monoclinic Li2MgNi3O6 (C2/m) | DFT (r2SCAN) | unit cell volume (24 atoms) 206.6 Å³